DFT results

Li2FeF4 (Pbam) by r²SCAN+U (remark: the magnetic order is undecided) → net spin moment 0.57 μ_B/atom
BeHf4Zr2Cl12 (P-1) by r²SCAN+rVV10 → net spin moment 0.00 μ_B/atom
monoclinic Cs$_4$PuF$_7$ (cesium plutonium fluoride) (C2/m) by r2SCAN → net spin moment 0.42 μ_B/atom
monoclinic Ba$_2$GaSi (barium gallium silicide) (P2$_1$/m) by r2SCAN → net spin moment 0.16 μ_B/atom
trigonal Co-Pt-Ni compound Co$_3$PtNi$_2$ (P3m1) by LDA → net spin moment 1.06 μ_B/atom
hexagonal GePd$_6$Sb$_2$ (P$\bar{6}$2m) by r2SCAN → net spin moment 0.00 μ_B/atom
tetragonal Ba-La-Zn compound BaLa$_2$Zn$_3$ (P4/mmm) by r2SCAN → net spin moment 0.00 μ_B/atom
orthorhombic Gd-Co-Sn compound GdCoSn$_2$ (Cmmm), cell parameters taken from GdCoGa$_2$ by optPBE-vdW → net spin moment 1.75 μ_B/atom
Y4RhSb (C2/c) by r2SCAN → net spin moment 0.00 μ_B/atom
cubic Mn-Co-Mg compound Mn$_2$CoMg (F$\bar{4}$3m) by PBEsol (remark: doubtful) → net spin moment 0.26 μ_B/atom
rhombohedral NiPtO$_3$ (nickel platinum oxide) (R3c) by r2SCAN → net spin moment 0.00 μ_B/atom
trigonal TiVCl$_6$ (titanium vanadium chloride) (P$\bar{3}$1m) by r²SCAN+U+rVV10 → net spin moment 0.00 μ_B/atom
tetragonal Pu-Al compound Pu$_3$Al (P4mm), biaxially strained by +1.2% in the (001) plane by r2SCAN → net spin moment 0.00 μ_B/atom
monoclinic Ca$_2$RhZnO$_6$ (calcium rhodium zinc oxide) (C2/m) by MGGAC → net spin moment 0.30 μ_B/atom
rhombohedral Ce$_3$EuErN$_5$ (cerium europium erbium nitride) (R3m) by r2SCAN (remark: 4f moments left out; the magnetic order is undecided) → net spin moment 0.00 μ_B/atom
cubic V$_2$Ni$_{21}$B$_6$ (vanadium nickel boride) (Fm$\bar{3}$m) by r2SCAN → net spin moment 0.00 μ_B/atom
cubic TaRe$_2$Si (tantalum rhenium silicide) (Fm$\bar{3}$m) by r2SCAN → net spin moment 0.00 μ_B/atom
tetragonal Cr-Pt-Au compound CrPt$_9$Au$_2$ (P4/mmm) by r2SCAN → net spin moment 0.29 μ_B/atom
cubic Cu$_6$FeSnS$_8$ (copper iron tin sulfide) (F$\bar{4}$3m) by r2SCAN → net spin moment 0.13 μ_B/atom
tetragonal Cu-Ag compound Cu$_7$Ag (P4/mmm) by r2SCAN → net spin moment 0.00 μ_B/atom
cubic Y$_3$ThN$_4$ (yttrium thorium nitride) (Pm$\bar{3}$m) by r2SCAN → net spin moment 0.00 μ_B/atom
tetragonal Cr-Co-Zn compound CrCoZn$_2$ (P4mm) by r2SCAN → net spin moment 0.00 μ_B/atom
orthorhombic nickelous sulfate (Cmcm) by BLYP (remark: in its own antiferromagnetic order) → net spin moment 0.00 μ_B/atom
orthorhombic Sr$_4$P (strontium phosphide) (Fdd2) by r²SCAN+rVV10 → net spin moment 0.20 μ_B/atom